DFT results

crystal  symmetry  system  functional  surface IP [eV]
Ba3In3N5  C2/c  (100) surface  DFT (r2SCAN)  2.28
Cu6Fe2SnS8  P-4m2  (100) surface, ending in Cu2S2 over CuFe2S2, from the bulk band edges  DFT (r2SCAN)  5.78
Ga₂₄ZrSi₅O₄₈  No. 10  (101) slab  DFT (r2SCAN)  7.74
CaMgB14  Imma  (010) surface, ending in B over B and 3 B, from the bulk band edges  hybrid DFT (HSE06)  5.08
Sr₆Se₅S  No. 12  (101̄) slab, outermost layer Sr₆Se₅S, subsurface Sr₆Se₅S, from the bulk band edges  r2SCAN+rVV10  4.79
K₃OBr  No. 127  (100) slab, 14.5-Å-thick slab  mBEEF  1.77
LaAlH₆ (lanthanum aluminum hydride)  No. 166  (101̄0) slab, outermost layer H, subsurface 2 H and LaAl, from the bulk band edges  DFT (r2SCAN)  6.09
CsCuBr₃ (cesium copper bromide)  No. 20  (001) slab, outermost layer a half-occupied layer of CsBr, subsurface Br, from the bulk band edges  r2SCAN+rVV10  6.19
GdAl₂₂O₃₄ (gadolinium aluminum oxide)  No. 2  (001) slab, outermost layer GdO₂, subsurface 2 Al, from the bulk band edges  DFT (r2SCAN)  3.11
MgZn₃O₄ (magnesium zinc oxide)  No. 31  (010) slab  DFT (r2SCAN)  6.16
NiIn(BO₃)₂  No. 2  (011) slab, outermost layer O, subsurface O and NiInB₂O₂, from the bulk band edges  hybrid DFT (HSE06)  8.52
SnAu₂F₈ (tin gold fluoride)  No. 2  isolated sheet, thickness 1 layer  OFR2  8.73